Crystal, Space group, Case, Method, Result
SrSnS₂ (strontium tin sulfide), #31, -, r2SCAN+rVV10, c-axis electron effective mass 0.14 m0; electron m* (∥ a) 0.31 m0; m_e*[010] 14 m0
pyrite-type tin dioxide, -, "Mg_Sn, 1/16 substitution", r²SCAN, unit-cell parameter a 5.100 Å; average nearest-neighbor distance at the 6-coordinate dopant site 2.101 Å; volumetric strain based on volume per atom -0.063 %
SrZnAsO, #164, T = 600 K, r²SCAN, frequency below which phonons contribute 50% of κ_L in 100 nm grains 65 cm^-1; frequency below which phonons contribute 90% of κ_L in 100 nm grains 152 cm^-1
InTiIrO₅ (indium titanium iridium oxide), #2, -, r2SCAN+U, V/N 11.9 Å3/atom
CsPbScCl₆ (cesium lead scandium chloride), #149, -, r2SCAN shifted to the HSE06 gap with spin–orbit coupling, zero-frequency electronic refractive index 1.74; high-frequency dielectric constant 3.02; refractive index n (λ = 589 nm) 1.78; optical birefringence (λ → ∞) 0.056; optical birefringence at 589 nm 0.067; V-number 24
Magnéli phase Ti₅O₉, -, -, r2SCAN+U, valence-band separation E_v1 − E_v2 within the VBM spin channel 0.08 eV
Zn3Fe2Al4O12, C2/m, -, r2SCAN+U, elastic tensor component C46 -26.5 GPa
PdZn₂In intermetallic, #194, -, r²SCAN, N(E_F) 0.24 per eV per atom